DFT results

r2SCAN meta-GGA predicts that the chromium palladium phosphide CrPdP [Pnma] has a D_calc of 7.45 g cm⁻³, a formation energy ΔEcp relative to the most competing phases of -9 meV atom⁻¹, a cohesive energy of 4.15 eV/atom and a density of states at the Fermi energy of 0.18 per eV per atom.
r2SCAN meta-GGA predicts that the indium thorium oxide In2ThO4 [P4/mmm] has a D_calc of 7.39 g cm⁻³, a formation energy ΔEcp relative to the most competing phases of 73 meV atom⁻¹ and a cohesive energy of 5.77 eV/atom.
r2SCAN meta-GGA predicts that the lanthanum lutetium aluminum oxide LaLuAl2O6 [R3] has a low-frequency dielectric constant of 22.0.
r²SCAN, for the best-conducting or the mean polarisation predicts that the Na-Au compound Na2Au [I4/mcm] has a lowest plasmon energy (best-conducting or mean polarization) of 7.34 eV.
r2SCAN meta-GGA predicts that SrLaFeTcO6 [Pc] has a formation energy from the elements of -2.60 eV/atom.
r2SCAN meta-GGA predicts that Dy2O2Te [C2/c] has a formation energy from the elements of -3.30 eV/atom.
r2SCAN meta-GGA predicts that the copper tantalum oxide Cu3Ta7O19 [P63/m] has a magnetization M of 0.00 μB/atom.
When Au (fcc, Fm-3m) is measured, the bulk modulus is 167 GPa (commercial purity). EAM (force field) predicts that dhcp Au has a compression modulus of 166 GPa.
r2SCAN meta-GGA predicts that ScCo3B2 [P6/mmm] (no spin) has a D_calc of 6.72 g cm⁻³, a cohesive energy of 5.55 eV/atom and a density of states at the Fermi energy of 0.51 per eV per atom.
PET-OMat-S (machine-learned potential) gives the Rb-In compound RbIn [Fd-3m] a second-order elastic constant C11 of 18.45 GPa, a second-order elastic constant C12 of 8.26 GPa and a second-order elastic constant C44 of 0.28 GPa.
PBEsol+DMFT at 600 K, paramagnetic predicts that the potassium rhodium oxide KRhO3 [Pm-3m] (double counting: following, kelvin: 600) has a paramagnetic DMFT band gap of 0.0 eV, a DMFT mass renormalization of 1.4, a Sommerfeld constant per formula unit calculated within DMFT of 29.7 mJ/(mol K²), a largest PM-state long-lived site magnetic moment along one axis calculated with DMFT of 0.6 μ_B and a max. local √⟨m_z²⟩ (DMFT) of 1.58 μ_B.
r²SCAN+rVV10 gives LaHBr2 [P63/mmc] a D_calc of 4.91 g cm⁻³, a formation energy ΔEcp relative to the most competing phases of -43 meV atom⁻¹ and a cohesive energy of 4.22 eV/atom.